When trigonal Pb2Bi2HgTe5 [P-3m1, #164] is calculated with r2SCAN+rVV10, the E_f is -0.30 eV/atom.
We ran DFT (r2SCAN) on LuYCl6 [R3] and found that its E_f is -2.60 eV/atom.
Experimentally, BiCl3 (phase not stated) has a formation enthalpy of -379.1 kJ/mol (298 K). We ran r2SCAN+D4 on monoclinic BiCl3 [P21/m, #11] and found that its E_f is -1.17 eV/atom.
When monoclinic KAuBr3 [C2/m, #12] is calculated with r2SCAN+rVV10, the E_f is -0.93 eV/atom.
We ran r2SCAN+rVV10 on orthorhombic K2PdAs2 [Cmcm, #63] and found that its E_f is -0.61 eV/atom.
When orthorhombic MgIn2TiO6 [Pmmn, #59] is calculated with r2SCAN+U, the E_f is -2.56 eV/atom.
We ran DFT (PBEsol) on cubic Nb12AlGe2Sb [Fm-3, #202] and found that its E_f is -0.29 eV/atom.
When wurtzite-derived Mg2SbN3 [Cmc21] is calculated with hybrid DFT (HSE06), the E_f is -0.39 eV/atom.
We ran DFT (r2SCAN) on cubic MgPdSn [F-43m, #216] and found that its E_f is -0.55 eV/atom.
We ran DFT (PBEsol) on hexagonal RuMo3N4 [P-6m2, #187] and found that its E_f is -0.25 eV/atom.
We ran DFT (r2SCAN) on tetragonal LaCo2Ni2B4 [P-4, #81] and found that its E_f is -0.37 eV/atom.
We ran DFT (LDA) on cubic RhCuAl2 [Fm-3m, #225] and found that its E_f is -0.64 eV/atom.
When monoclinic Rb2SrGeO4 [P21/m, #11] is calculated with DFT (r2SCAN), the E_f is -2.20 eV/atom.
When monoclinic ordered ZrI1.5Br0.5 [P21/m, #11] is calculated with r2SCAN+rVV10, the E_f is -1.14 eV/atom.
We ran r2SCAN+rVV10 on Li3RhGe [R3m] and found that its E_f is -0.41 eV/atom.
In experiments on NaCrO2 (hexagonal, R-3m), the formation enthalpy is -876.5 kJ/mol, or -2.271 eV/atom (298 K). When NaCrO2 [I41/amd] is calculated with r2SCAN+U+rVV10, the E_f is -2.06 eV/atom.
We ran r2SCAN+rVV10 on tetragonal RbSrCl3 [I4/mcm, #140] and found that its E_f is -2.64 eV/atom.
When Nb2CAs MAX phase is calculated with DFT (PBEsol), the E_f is -0.75 eV/atom.
We ran DFT (r2SCAN) on orthorhombic KHoTi2O6 [Cmmm, #65] and found that its E_f is -3.32 eV/atom.
When triclinic ordered Cs0.5Li0.5BeCl3 [P1, #1] is calculated with r2SCAN+rVV10, the E_f is -1.97 eV/atom.
When orthorhombic ordered TiNI0.5Br0.5 [Pmm2, #25] is calculated with DFT (r2SCAN), the E_f is -1.48 eV/atom.
We ran DFT (r2SCAN) on NiRu2Be2Ge [P-3m1] and found that its E_f is -0.32 eV/atom.
We ran r2SCAN+U on orthorhombic ordered W0.5Mo0.5F3 [Pmna, #53] and found that its E_f is -2.63 eV/atom.
We ran DFT (PBEsol) on orthorhombic PaNi [Cmcm, #63] and found that its E_f is -0.33 eV/atom.
We ran DFT (r2SCAN) on cubic BaLa2O4 [Fd-3m, #227] and found that its E_f is -3.41 eV/atom.
When InI (Cmcm) is measured, the formation enthalpy is -116.3 kJ/mol (298 K). When orthorhombic InI [Cmcm, #63] is calculated with revPBE, the E_f is -0.73 eV/atom.
When tetragonal ordered Ta0.5Nb0.5C [P4/mmm, #123] is calculated with PET-OMAD-S (machine-learned potential), the E_f is -0.66 eV/atom.
When tetragonal ThZrSn [P4/nmm, #129] is calculated with DFT (r2SCAN), the E_f is -0.55 eV/atom.
When ilmenite-type NiMnO3 [R-3, #148] is calculated with r2SCAN+U+rVV10, the E_f is -1.66 eV/atom.
When orthorhombic Rb2Zn3GeSb4 [C222, #21] is calculated with r2SCAN+rVV10, the E_f is -0.26 eV/atom.
We ran DFT (r2SCAN) on tetragonal TiTa2NbC4 [I-4m2, #119] and found that its E_f is -0.85 eV/atom.
We ran DFT (r2SCAN) on monoclinic Ta3Mo2Rh3Si4 [Pm, #6] and found that its E_f is -0.67 eV/atom.